DFT results

rev-vdW-DF2 predicts that monoclinic ZrSeTe (No. 12) has a cell volume of 332.9 Å³, a number of atoms in the cell of 12 and a volume per atom of 27.74 Å³. PBE+D3(BJ) gives As2 F2 Nb1 Sb1 (P-6m2, no. 187) a unit-cell volume of 105.6 Å³ and a number of atoms in the cell of 6.